AM05 run on Mn2SnO4 (manganese orthostannate) (Cmmm) finished: total magnetic moment per formula unit = 0.00 μB
r²SCAN+U+rVV10 run on CuPt2F12 (P-1) finished: total spin moment = 3.0 μB per formula unit
r²SCAN run on ZrNiP (Pnma) finished: net magnetic moment per f.u. = 0.00 Bohr magnetons
r²SCAN run on Ga2TaO3 (Pm) finished: net magnetic moment = 0.00 μB/formula unit